Computed values

amorphous Al71Ti29 oxide by r2SCAN+rVV10 (remark: a learned potential made the glass) => mean Born charge (Al) 2.99 e, mean Born charge (O) -2.06 e, mean Born charge (Ti) 4.39 e